Within r2SCAN meta-GGA, InPt2Ge (space group #59) is found to have a Pt 5d PDOS at EF (states/eV/Pt atom) of 0.20, an In 5s PDOS at EF (states/eV/In atom) of 0.079, an In 5p PDOS at EF (states/eV/In atom) of 0.30, a Ge 4s PDOS at EF (states/eV/Ge atom) of 0.059 and a Ge 4p PDOS at EF (states/eV/Ge atom) of 0.40.